HSE06 + spin-orbit coupling predicts that holes in monoclinic ordered Sr0.75Ca0.25HfO3 in Pm has a Seebeck coefficient at 900 K (doping 1e+18 per cm³) of 883 μV/K, a Seebeck coefficient at 900 K (doping 1e+19 per cm³) of 685 μV/K, a Seebeck coefficient at 900 K (doping 1e+20 per cm³) of 487 μV/K and a Seebeck coefficient at 900 K (doping 1e+21 per cm³) of 291 μV/K.
r²SCAN predicts that orthorhombic Ni5RuSc6 in Cmmm has a colour CIELAB (L*) of 66, a colour CIELAB (a*) of 7, a colour CIELAB (b*) of -5 and a colour CIELAB (C*) of 8.
r²SCAN gives a (110)-oriented orthorhombic ordered CdSe0.75S0.25 surface in Pmn2_1 a surface energy of 0.3 J/m2.
r²SCAN predicts that the (001) surface of Ti4WIr3 in I4/mmm has a surface energy of 2.5 J/m2.
r²SCAN+rVV10 gives melt-quenched amorphous silicon aluminum oxynitride (Al/(Si+Al) = 0.05, N/(N+O) = 0.52) (remark: a learned potential made the glass; this method failed its lab check; its conductivities tend to be low) a Allen-Feldman thermal conductivity (600 K) of 1.45 W/(m K).
r²SCAN gives monoclinic BaBi2Ga2O7 in C2 a powder d of 3.28 pm/V, a largest d with pump and harmonic polarised alike of 4.61 pm/V and a Miller ratio of 0.168 pm/V.
HSE predicts that orthorhombic O12P4Sn in Pbcn has a computed band gap of 5.7 eV.
r²SCAN gives Rb2U3ZrO12 in R-3m a mean Bader basin volume (Rb) of 32.6 Å³, a mean Bader basin volume (U) of 14.3 Å³, a mean Bader basin volume (Zr) of 10.1 Å³ and a mean Bader basin volume (O) of 17.5 Å³.
r²SCAN+U+rVV10 gives trigonal AgBr8Fe2Rb in P-3 a computed band gap of 1.6 eV.
r²SCAN+rVV10 predicts that cubic Br6Cs2CuY in Fm-3m has an electron effective mass of 0.52 m_e.
r²SCAN predicts that hexagonal Al3OsU2 in P6_3/mmc has a bulk modulus of 112 GPa.
rMS-RPBEl gives MgAgAs-type ErPtSb a magnetic moment of 1.0 μB/atom.
SevenNet-0 (machine-learned potential) gives cubic CoGeMnZr in F-43m (-3% biaxial strain in the (001) plane) a lowest optical phonon at the zone centre (negative if imaginary) of 98.30 cm⁻¹.
r²SCAN predicts that orthorhombic GePd8Sb2 in Immm has an interband ε2 (3 eV) of 10 and an interband ε2 (5 eV) of 6.6.
HSE gives F on O's site in In2O(PO4) in P-1 (site 2i at 0.26 0.99 0.04) a transition level above valence band (+1/0) of 3.29 eV and a transition level below conduction band (+1/0) of 0.06 eV.
r²SCAN predicts that orthorhombic CuPPtSe2 in Cmc2_1 has a nearest neighbours (P–Se) of 2.31 Å, a nearest neighbours (Cu–Se) of 2.34 Å and a nearest neighbours (Pt–P) of 2.40 Å.